Computed values

At the r2SCAN level, In1 Nb1 S2 (space group P-6m2, no. 187) shows a shear modulus of 33 GPa and an E-modulus of 83 GPa. According to r2SCAN, Ga7 Sn6 (space group R-3m, no. 166) has an absorptive part of the interband relative permittivity at 0.5 eV of 210, an absorptive part of the interband relative permittivity at 0.75 eV of 158, an absorptive part of the interband relative permittivity at 1 eV of 115, an absorptive part of the interband relative permittivity at 1.25 eV of 72, an absorptive part of the interband relative permittivity at 1.5 eV of 45 and an absorptive part of the interband relative permittivity at 2 eV of 26. At the r2SCAN+rVV10 level, NiSi2S5 (space group P-1) shows a density of 2.88 g cm⁻³, an energy relative to competing phases of 100 meV atom⁻¹, an atomisation energy per atom of 4.34 eV per atom and a N(EF) of 0.14 per eV per atom. At the r2SCAN level, SrPt2Ga2 (space group I4/mmm) shows an electronic DOS at the Fermi energy of 0.38 per eV per atom. According to r2SCAN, Ge2 N2 O1 (space group Cmc21, no. 36) has a main component Vzz of the EFG tensor at Ge of -1.96 ×10²¹ V/m², a Ge-site field-gradient asymmetry parameter of 0.92, a Ge NQCC (absolute value) of 9.28 MHz, a highest Ge NQR frequency of 1.44 MHz, a main component Vzz of the EFG tensor at O of 12.1 ×10²¹ V/m² and an O-site field-gradient asymmetry parameter of 0.38. At the PBEsol level, copper(I) perrhenate (space group I-4, no. 82) shows a softest optical mode frequency at q = 0 (negative if unstable) of 20.48 cm⁻¹. According to r2SCAN+rVV10, B55C28N17 glass (mass density 2.530 g cm⁻³) (remark: a learned potential made the glass; this method failed its lab check; its conductivities tend to be low) has an Allen–Feldman thermal conductivity κAF at 300 K of 1.87 W/m·K and a thermal diffusivity D at T = 300 K of 0.809 mm²/s. According to MACE-MPA-0 (machine-learned potential), Mn1 Pd3 Zn4 (space group P4/mmm, no. 123) has an atomic volume of 14 Å3/atom. At the r2SCAN level, Cs4 F12 K1 Zn3 (space group Im-3m, no. 229) shows a main component Vzz of the EFG tensor at Cs of 7.76 ×10²¹ V/m², a Cs-site field-gradient asymmetry parameter of 0.00, a Cs NQCC (absolute value) of 0.643 MHz, a highest Cs NQR frequency of 0.138 MHz, a main component Vzz of the EFG tensor at K of 0.00 ×10²¹ V/m² and a main component Vzz of the EFG tensor at Zn of -5.19 ×10²¹ V/m². At the HSE06 level, Ge3 Pr1 Rh1 (space group I4mm, no. 107) shows an undoped electrical conductivity over relaxation time along the a axis at 300 K of 400 ×10¹⁸ per Ω m s, an undoped electrical conductivity over relaxation time along the a axis at 600 K of 410 ×10¹⁸ per Ω m s, an undoped electrical conductivity over relaxation time along the a axis at 900 K of 410 ×10¹⁸ per Ω m s, an intrinsic c-axis conductivity per unit relaxation time (σc/τ) at T = 300 K of 360 ×10¹⁸ per Ω m s, an intrinsic c-axis conductivity per unit relaxation time (σc/τ) at T = 600 K of 370 ×10¹⁸ per Ω m s and an intrinsic c-axis conductivity per unit relaxation time (σc/τ) at T = 900 K of 370 ×10¹⁸ per Ω m s. According to r2SCAN, Ni1 Rh2 Ru1 (space group P4/mmm, no. 123) has an elastic stiffness C11 of 518 GPa, an elastic stiffness C12 of 113 GPa, an elastic stiffness C13 of 191 GPa, an elastic stiffness C33 of 391 GPa, an elastic stiffness C44 of 183 GPa and an elastic stiffness C66 of 127 GPa. At the r2SCAN with spin–orbit coupling level, MgTeO3·6H2O (space group R3, no. 146) shows a SOC-induced valence-band spin splitting of 4 meV and a conduction-band spin splitting Δc of 250 meV. At the PBEsol+DMFT level, FeHfF6 (space group R-3m) shows a largest long-lived d-shell local moment in the paramagnetic state of 3.918 μ_B and a max. instantaneous d moment of 3.929 μ_B. At the r2SCAN with spin–orbit coupling level, Cr2Rh5Ir (space group Amm2) shows an anisotropy constant K of 2.54 MJ/m³ and an E_MCA of 0.86 meV per magnetic atom. At the optPBE-vdW level, PtSSe (space group C2/m) (+2.4% biaxial strain in the (100) plane, other dimensions held) shows a strain energy per atom of 13.59 meV atom⁻¹ and a mean in-plane stress σ∥ (positive = tensile) of 3.946 GPa. At the r2SCAN+rVV10 level, Ba1 Bi2 O4 (space group C2/m, no. 12) (temp. 300 K) shows a grain-interior phonon thermal conductivity parallel to a at 100 nm grain size of 0.68 W/m·K, a phonon thermal conductivity in the b direction inside one 100 nm grain of 4.3 W/m·K and a lattice thermal conductivity along the c axis within a single 100 nm grain of 1.0 W/m·K.